First-principles data

[r2SCAN] Ti6GaSn (space group Amm2): ρ_calc = 5.72 g cm⁻³
[r2SCAN] NbV2Pd9 (space group P4/mmm): ρ_calc = 10.7 g cm⁻³
[r²SCAN+rVV10] Ge3Se4 (space group C2/m): ρ_calc = 5.59 g cm⁻³, E_compound − E_competing phases = 105 meV per atom, E_coh = 3.44 eV atom⁻¹, N(EF) = 0.32 per eV per atom
[r2SCAN] LiSi3N4 (space group Pbcn): ρ_calc = 2.92 g cm⁻³, E_compound − E_competing phases = 52 meV per atom, E_coh = 5.56 eV atom⁻¹
[r2SCAN] LiFeP (space group P4/nmm), NM calculation: ρ_calc = 3.96 g cm⁻³, E_coh = 3.75 eV atom⁻¹, N(EF) = 0.454 per eV per atom
[r²SCAN+rVV10] Al4Te3S (space group P6_3mc): ρ_calc = 3.77 g cm⁻³, E_compound − E_competing phases = 76 meV per atom, E_coh = 3.72 eV atom⁻¹
[r2SCAN] ScAg5 (space group P4/mmm): ρ_calc = 8.927 g cm⁻³, average nearest-neighbor distance ⟨dNN⟩ = 2.863 Å, lattice constant a = 3.433 Å, c-axis lattice parameter = 9.223 Å, average distance from the Sc site to its 12 nearest neighbors = 3.033 Å
[r2SCAN] Na2NdHSiO4 (space group I4/mcm): ρ_calc = 4.48 g cm⁻³, E_compound − E_competing phases = 31 meV per atom